Q: What does DFT (r2SCAN) give for Na2CrHfS4 in P2/m, no. 10?
A: The closest Cr–S contact distance is 2.49 Å, the closest Hf–S contact distance is 2.54 Å and the closest Na–S contact distance is 2.77 Å.

Q: What does DFT (r2SCAN) give for In2Ga2PSbN2 in Pm, no. 6?
A: The E_form is -0.05 eV atom⁻¹.

Q: What does DFT (r2SCAN) give for SrNb6Sn6 in P6/mmm?
A: The R at λ = 450 nm is 46 %, the R at λ = 550 nm is 46 %, the R at λ = 633 nm is 50 % and the R at λ = 650 nm is 50 %.

Task: estimate the MACE-MPA-0 (machine-learned potential) result for ordered In0.6Al0.4P0.4As0.6 in R3m, no. 160.
Answer: frequency of the lowest Γ-point optical mode (negative values denote imaginary frequencies) 35.79 cm-1

Q: What does DFT (r2SCAN) give for Sc3MgAu2 in Pmc21, no. 26?
A: The density of states at the Fermi level is 0.63 per eV per atom.

Q: What does DFT (r2SCAN) give for Bi2VSbO8 in I-4, no. 82?
A: The static dielectric constant ε0 is 49.2.

Task: estimate the DFT (r2SCAN) result for Y3O3S in R-3, no. 148 (absolute temperature 600 K).
Answer: phononic part of the thermal conductivity 5.7 W/mK, κL (isotopically pure) 5.7 W/mK, lattice thermal conductivity at a crystallite size of 100 nm 4.0 W/mK, lattice thermal diffusivity 2.5 mm²/s, CV/V 2.28 MJ/(m³ K) and heat-capacity-weighted anharmonic linewidth (% of frequency) 2.7

Q: What does DFT (PBEsol) give for MoCoSi in P4/nmm?
A: The frequency of the lowest Γ-point optical mode (negative values denote imaginary frequencies) is 153.9 cm-1.